Computed values

According to DFT (r2SCAN), tetragonal In4 Ni1 Pd1 (I4/mcm, #140) has a resistivity × MFP, worst axis of 14.7 ×10⁻¹⁶ Ω m². At the DFT (r2SCAN) level, orthorhombic Pd5 Sb2 Sr1 (Immm, #71) shows a resistivity × MFP, worst axis of 22.7 ×10⁻¹⁶ Ω m². According to DFT (r2SCAN), orthorhombic Ag2 La7 Ru2 (Cmmm, #65) has a resistivity × MFP, worst axis of 25.6 ×10⁻¹⁶ Ω m². According to DFT (r2SCAN), orthorhombic Ge2 In1 Li1 Yb2 (Pnma, #62) has a resistivity × MFP, worst axis of 377 ×10⁻¹⁶ Ω m². According to DFT (r2SCAN), ScNi2Sn (P63/mmc) has a resistivity × MFP, worst axis of 40.5 ×10⁻¹⁶ Ω m². At the DFT (r2SCAN) level, orthorhombic Al5 As1 Ru6 (Immm, #71) shows a resistivity × MFP, worst axis of 11.3 ×10⁻¹⁶ Ω m². At the DFT (r2SCAN) level, hexagonal ReB₂ (P6₃/mmc, #194) shows a resistivity × MFP, worst axis of 17.7 ×10⁻¹⁶ Ω m². At the DFT (r2SCAN) level, orthorhombic In1 Pt2 Rh1 Sn2 Y3 (Amm2, #38) shows a resistivity × MFP, worst axis of 35.1 ×10⁻¹⁶ Ω m². According to DFT (r2SCAN), hexagonal La1 Rh3 Sn2 (P6/mmm, #191) has a resistivity × MFP, worst axis of 41.6 ×10⁻¹⁶ Ω m². At the DFT (r2SCAN) level, tetragonal Au4 Ba2 Sb1 Sn3 (P-4m2, #115) shows a resistivity × MFP, worst axis of 51.2 ×10⁻¹⁶ Ω m². At the r2SCAN+rVV10 level, orthorhombic La3 O1 Zn1 (Imma, #74) shows a resistivity × MFP, worst axis of 22.7 ×10⁻¹⁶ Ω m². At the DFT (r2SCAN) level, tetragonal Mg3 Rh5 Si2 (P4/mbm, #127) shows a resistivity × MFP, worst axis of 37.6 ×10⁻¹⁶ Ω m².